{"compound": "ZnAlON", "space_group": "Pmc21", "system": "holes", "method": "r²SCAN + spin-orbit coupling", "maximum power factor per unit relaxation time (PF/τ) at 300 K [×10¹⁰ W/(m K² s)]": 17, "maximum power factor per unit relaxation time (PF/τ) at 600 K [×10¹⁰ W/(m K² s)]": 39, "maximum power factor per unit relaxation time (PF/τ) at 900 K [×10¹⁰ W/(m K² s)]": 67}
{"compound": "beta-Li5AlO4", "method": "HSE", "theoretical direct band gap [eV]": 6.81, "bandgap calculated with spin–orbit coupling (SOC) [eV]": 6.77}
{"compound": "MnInO3", "space_group": "P-1", "method": "r²SCAN+U", "G [GPa]": 71.2, "E [GPa]": 187, "Poisson's ratio": 0.31, "ρ [g cm⁻³]": 6.24, "inverse volume compressibility [GPa]": 159, "universal anisotropy": 0.35}
{"compound": "BiCuSe2 (100) surface", "space_group": "Pnma", "system": "outermost layer Se, subsurface Se and Bi", "method": "r²SCAN+rVV10", "surface energy per unit area [J m⁻²]": 0.49}
{"compound": "Cs2Ag2ZrTe4", "space_group": "C222", "system": "calculated at 300 K", "method": "r²SCAN+rVV10", "3rd-order/2nd-order force ratio in percent for thermal displacements with classical statistics": 22, "4ph percentage of the scattering rate of heat-carrying modes": 14, "percentage of lattice thermal conductivity from wave-like tunnelling": 9}
{"compound": "Mg2TiIr2", "space_group": "Cmmm", "method": "r²SCAN", "absorption cross section per unit volume of a small sphere in water from 400 to 700 nm [μm²/μm³]": 14, "absorption cross section per unit volume of a small sphere in water from 700 to 1350 nm [μm²/μm³]": 3.1}
{"compound": "BaSrSnO4", "space_group": "Cmcm", "method": "r²SCAN", "electron band mass [m_0]": 0.39}
{"compound": "KCu4MgV3O13", "space_group": "P21/m", "method": "r²SCAN", "E_hull [meV/atom]": 12, "E_coh per atom [eV per atom]": 5.09, "ρ [g cm⁻³]": 4.28}
{"compound": "RbSO3F", "space_group": "Pnma", "method": "HSE", "theoretical direct band gap [eV]": 7.35, "bandgap calculated with spin–orbit coupling (SOC) [eV]": 7.35}
{"compound": "Cm2SBr4", "space_group": "C2/c", "method": "r²SCAN+rVV10", "DOS effective mass md* of the conduction band [m_0]": 31, "effective density of states in the conduction band at 300 K [cm⁻³]": 4.4e+21, "energy difference from the first conduction band to the next with the same spin [eV]": 0.00, "hole effective mass mp* [m_0]": 1.3, "hole DOS mass mdh [m_0]": 2.1, "valence band effective density of states Nv at 300 K [cm⁻³]": 7.8e+19}
{"compound": "SrPtTeO6", "space_group": "P312", "system": "-4.5% biaxial strain in (0001), no Poisson relaxation", "method": "HSE06+BSE", "lowest bright exciton energy [eV]": 4.141}
{"compound": "Cu2In2Sn", "space_group": "C2/c", "method": "r²SCAN", "ε2 at 3 eV excluding the intraband (Drude) term": 9.6, "ε2 at 5 eV excluding the intraband (Drude) term": 3.7}
{"compound": "GaGeAsS", "space_group": "P3m1", "method": "r²SCAN", "refractive index for light polarized perpendicular to the c axis": 3.041, "refractive index nc (E ∥ c)": 2.552}
{"compound": "Mo3Se2Te4", "space_group": "P3m1", "method": "r²SCAN+rVV10", "remark": "without LO-TO splitting", "highest Γ-point phonon frequency [cm^-1]": 337}
{"compound": "CuBe2AlTe4", "space_group": "Pmn21", "system": "point defect H_i", "method": "the study of a defect (r²SCAN, against HSE06's band edges)", "defect formation energy E_f (EF at midgap, most favorable chemical potentials) [eV]": 1.40}
{"compound": "Rb2Sr(SeO3)2", "space_group": "R-3m", "method": "r²SCAN+rVV10", "G [GPa]": 18, "E [GPa]": 48}
{"compound": "CoFe2O4", "space_group": "Imma", "method": "PBE0", "remark": "in the model cell's axes, which needn't be the real crystal's", "C11 [GPa]": 319, "C12 [GPa]": 122, "C13 [GPa]": 153, "C33 [GPa]": 274, "C44 [GPa]": 84.4, "C66 [GPa]": 57.7}
{"compound": "FrVOF3", "space_group": "Pbam", "method": "r²SCAN+U", "main component Vzz of the EFG tensor at Fr [×10²¹ V/m²]": 5.25, "Fr quadrupolar asymmetry parameter ηQ": 0.27, "main component Vzz of the EFG tensor at V [×10²¹ V/m²]": -4.76, "V quadrupolar asymmetry parameter ηQ": 0.15, "V NQCC (absolute value) [MHz]": 5.99, "highest V NQR frequency [MHz]": 1.28}
{"compound": "Ca2AlBiO6", "space_group": "I4/m", "method": "OFR2", "theoretical lowest direct band-gap energy E_dir [eV]": 1.512}
{"compound": "cubic TaN(100)/RbAlF4(001) stack", "method": "r²SCAN+rVV10", "minimum atom–atom distance between film and substrate [angstrom]": 3.32, "interface dipole Δ [eV]": 0.518}
{"compound": "Rb2LiPuF6", "space_group": "Fm-3m", "method": "r²SCAN", "E_hull [meV/atom]": 66, "E_coh per atom [eV per atom]": 4.58, "ρ [g cm⁻³]": 5.42, "ΔEf with SOC [eV per atom]": -3.409}
{"compound": "Zr2TaRu6Zn3", "space_group": "Cmmm", "method": "PET-OMAD-S (machine-learned potential)", "min. optical phonon freq. at Γ (imag. as negative) [cm^-1]": 89.68}
{"compound": "Mg5Tl2", "space_group": "Ibam", "method": "r²SCAN", "Re(ε) at 633 nm": -30, "ε2 at 633 nm": 33}
{"compound": "ScIr2Al", "space_group": "P4/mmm", "method": "r²SCAN", "avg. Bader charge (Sc) [e]": 1.61, "avg. Bader charge (Ir) [e]": -1.86, "avg. Bader charge (Al) [e]": 2.11}